{"formula": "Sr2(CN2)Cl2", "sg": "C2/m", "case": "at 600 K", "xc": "r²SCAN", "frequency below which phonons contribute 50% of κ_L in 100 nm grains [cm⁻¹]": 64, "frequency below which phonons contribute 90% of κ_L in 100 nm grains [cm⁻¹]": 136}